NaCl-type InP by DFT (PBEsol) -> cell volume 162.6 Å³, number of atoms in the cell 8, volume per atom 20.32 Å³
Al2Ga2MgSe6Te2Zn in P3m1 by r2SCAN+rVV10 -> cell volume (14 atoms) 352.8 Å³
AlBaO6SrW in F-43m by SG4 -> cell volume (40 atoms) 476.5 Å³
BaGeRb2Te4 in I-42m by r2SCAN+rVV10 -> cell volume 614.4 Å³, number of atoms in the cell 16
NiAs-type PtSn in P63/mmc by PET-OMAD-S (machine-learned potential) -> cell volume (Z = 2) 80.00 Å³, volume per atom 20.00 Å³
C4Ge2Si5Ta in P3m1 by HSEsol -> cell volume (12 atoms) 160.0 Å³
C4Ti3V in R-3m by DFT (r2SCAN) -> cell volume (hexagonal axes, Z = 3) 235.0 Å³, volume per atom 9.790 Å³
MnRbSe3Zr in Cmcm by r2SCAN+rVV10 -> cell volume 622.1 Å³, number of formula units Z 4